{"formula": "HfTi6Sn6", "sg": "P6/mmm", "xc": "r2SCAN meta-GGA", "nearest-neighbour spacing d(Ti–Ti) [Å]": 2.83, "shortest Ti–Sn bond length [Å]": 2.86, "shortest Hf–Sn bond length [Å]": 2.98}